## junction between Si0.8125Ge0.1875 and Si, coherently strained to (001)-oriented Si0.75Ge0.25
HSE06 + spin-orbit coupling results
electron barrier from the first layer into the second: -0.144 eV
hole barrier from the first layer into the second: 0.0982 eV
calculated first layer's gap: 1.01 eV
calculated second layer's gap: 0.961 eV

## junction between In0.6875Al0.3125As and GaAs0.375Sb0.625, coherently strained to (001)-oriented GaAs0.3125Sb0.6875
HSE06 + spin-orbit coupling results
electron barrier from the first layer into the second: 0.193 eV
hole barrier from the first layer into the second: -0.596 eV
calculated first layer's gap: 0.963 eV
calculated second layer's gap: 0.560 eV

## junction between LaAl0.5Y0.5O3 and La0.5Bi0.5ScO3, coherently strained to (001)-oriented La0.5Bi0.5ScO3
a dielectric-dependent hybrid + spin-orbit coupling results
remark: this method failed a lab check: barrier for electrons
electron barrier from the first layer into the second: -2.13 eV

## junction between AlP and Al0.1875Ga0.8125As, coherently strained to (001)-oriented GaAs
HSE06 + spin-orbit coupling results
electron barrier from the first layer into the second: 0.465 eV
hole barrier from the first layer into the second: -0.817 eV
calculated first layer's gap: 1.886 eV
calculated second layer's gap: 1.534 eV